DFT results

Calculations on Mg2Al3TiS8 (magnesium aluminum titanium sulfide) [#166] with DFT-r2SCAN yield a unit-cell volume (hexagonal axes, Z = 3) of 806.8 Å³.
Calculations on the Y-Ir-Zn compound Y3IrZn2 [#123] with MS-B86bl yield a unit-cell volume (6 atoms) of 131.4 Å³ and a volume per atom of 21.91 Å³.
Calculations on CsCl-type iron monosilicide with revTPSS yield a unit-cell volume (Z = 1) of 20.33 Å³.
With DFT-PBEsol, we obtain for AgIr2Sn2 [P-3m1] a unit-cell volume (5 atoms) of 93.45 Å³.
Calculations on Hf4Si2GeZn [P-6m2] with PBEsol+SOC yield a unit-cell volume (8 atoms) of 153.2 Å³.
With r²SCAN+rVV10, we obtain for perovskite BaZrS3 [Pnma] a unit-cell volume of 486.4 Å³, a number of formula units Z of 4 and a volume per atom of 24.32 Å³.
With rev-vdW-DF2, we obtain for SnSi3As4S4 [#1] a unit-cell volume of 289.2 Å³ and a number of formula units Z of 1.
With DFT-PBE, we obtain for ordered CaS0.5Se0.5 [#187] a unit-cell volume of 121.7 Å³ and a number of atoms in the cell of 4.
With DFT-r2SCAN, we obtain for Mg3Sb2P4 [#215] a unit-cell volume of 230.0 Å³, a number of atoms in the cell of 9 and a volume per atom of 25.56 Å³.
With r²SCAN+rVV10, we obtain for Ac4PoTe5 [#14] a unit-cell volume (40 atoms) of 1516 Å³.
Calculations on rock-salt CsH [Fm-3m] with DFT-r2SCAN yield a unit-cell volume (8 atoms) of 259.8 Å³.
With DFT-PBEsol, we obtain for InAl6P4Sb3 [#8] a unit-cell volume (28 atoms) of 682.7 Å³ and a volume per atom of 24.38 Å³.
With revPBE, we obtain for phosphoric acid [#14] (remark: it relaxed far from the starting structure) a unit-cell volume of 435.5 Å³ and a number of formula units Z of 4.
Calculations on Zn5HgS4Se2 [#156] with DFT-HSE06 yield a unit-cell volume of 263.8 Å³ and a number of formula units Z of 1.
Calculations on monoclinic GaAlO3 with r²SCAN+rVV10 yield a unit-cell volume (20 atoms) of 199.0 Å³.
With DFT-PBEsol, we obtain for Ba3SrSn2S8 (barium strontium tin sulfide) [#5] a unit-cell volume of 797.3 Å³, a number of formula units Z of 2 and a volume per atom of 28.48 Å³.
With DFT-PBE, we obtain for ordered GaSb0.5As0.5 [#25] a unit-cell volume of 321.6 Å³, a number of atoms in the cell of 12 and a volume per atom of 26.80 Å³.
Calculations on AgNCO [#63] with rev-vdW-DF2 (remark: doubtful: it relaxed to a cell whose proportions differ from the given one's by over 8%) yield a unit-cell volume (16 atoms) of 246.7 Å³.
Calculations on HfZrSnS6 (hafnium zirconium tin sulfide) [#146] with PET-OMAD-S+D3(BJ) (machine-learned potential) yield a unit-cell volume (hexagonal axes, 27 atoms) of 560.7 Å³ and a volume per atom of 20.77 Å³.
Calculations on MgSn3O4 (magnesium tin oxide) [#99] with r²SCAN+rVV10 yield a unit-cell volume (8 atoms) of 139.0 Å³.
With DFT-r2SCAN, we obtain for Ga2AlAs2Sb [Imm2] a unit-cell volume of 298.1 Å³, a number of formula units Z of 2 and a volume per atom of 24.84 Å³.
Calculations on BeSiAsP [#9] with DFT-r2SCAN yield a unit-cell volume (Z = 4) of 284.3 Å³ and a volume per atom of 17.77 Å³.
Calculations on CuF3 [C2/m] with HSE06+D3(BJ) yield a unit-cell volume of 196.4 Å³, a number of formula units Z of 4 and a volume per atom of 12.27 Å³.
Calculations on As2Te2O [#160] with SevenNet-l3i5+D3(BJ) (machine-learned potential) yield a unit-cell volume (hexagonal axes, 15 atoms) of 309.4 Å³.